First-principles data

Sn$_2$GeF$_6$ (P$\bar{1}$) by r2SCAN => cell volume per atom 17.7 Å3/atom
CsClF6 (R-3) by MS1 => cell volume per atom 18.1 Å3/atom
AgCd$_2$(PO$_4$)$_2$ (P$\bar{1}$) by r2SCAN => cell volume per atom 13.4 Å3/atom
Ti2FeB6 (R-3m) by PET-OMat-S (machine-learned potential) => cell volume per atom 8.3 Å3/atom